DFT results

Within GGA-PBE, TiS₂ (Pnma) is found to have a density of 3.45 g cm⁻³, a ΔE vs. competing phases of 119 meV atom⁻¹ and a cohesive energy per atom of 4.98 eV per atom. Experimentally, TiS2 (C6, P-3m1) has a density of 3.27 g/cm³. Experimentally, TiS2 (CdI2 type, P-3m1) has a cohesive energy of 326.2 kcal/mol.
Li₂BeCl₄ (Ama2) was studied in GGA-PBE, where its density equals 1.68 g cm⁻³ and its cohesive energy per atom equals 3.46 eV per atom.
Within r²SCAN, Cr2P (P-62m) is found to have a density of 5.66 g cm⁻³, a ΔE vs. competing phases of -24 meV atom⁻¹, a cohesive energy per atom of 3.86 eV per atom and a DOS at the Fermi level of 0.59 per eV per atom.
PtAuF₆ (C2/c) was studied in r²SCAN, where its density equals 7.42 g cm⁻³, its ΔE vs. competing phases equals 10 meV atom⁻¹ and its cohesive energy per atom equals 3.10 eV per atom.